Simulation summary

With r2SCAN, we obtain for Ti3ZnB4 (No. 47) a bulk modulus B_0 of 201 GPa.

Calculations on Cs2PdI2Br4 (No. 139) with r2SCAN+rVV10 yield a K/μ of 2.22, a longitudinal speed of sound of 2.42 km/s, a transverse elastic wave velocity v_t of 1.29 km/s, a Debye-averaged speed of sound of 1.44 km/s, a Debye temp. of 131 K and an amorphous limit of the lattice thermal conductivity of 0.26 W/mK.

With r2SCAN, we obtain for LaNiIrSn2 (P4/nmm) a total DOS at the Fermi energy calculated with SOC of 0.43 per eV per atom.

With r2SCAN+rVV10 with HSE06 band edges, we obtain for R-3m KHoS2(10-14) on Cmc21 Si2N2O(110) (remark: 4f levels left out) a valence band offset of the film with respect to the substrate of 1.00 eV and a conduction band offset of the film with respect to the substrate of -2.47 eV.

With r2SCAN, we obtain for Ta4Nb2Si3C3 (C2/c) an average Bader volume of Ta of 12.8 Å³, an average Bader volume of Nb of 12.7 Å³, an average Bader volume of Si of 18.1 Å³ and an average Bader volume of C of 11.4 Å³.

Calculations on Cu2NiSiO5 (No. 12) with r2SCAN+U with independent particles and r2SCAN+U's gap, where absorption reaches 1 per μm (remark: by direct transitions alone, 0.21 eV above the indirect gap) yield a photon energy at α = 1 × 10⁴ cm⁻¹ of 2.17 eV.

With PBEsol, we obtain for BaSrZr2O6 (No. 38) an atomic volume of 14.4 Å³ per atom.

Calculations on CdZn4Se4S (No. 44) with r2SCAN+rVV10 yield an atomic volume of 22.9 Å³ per atom.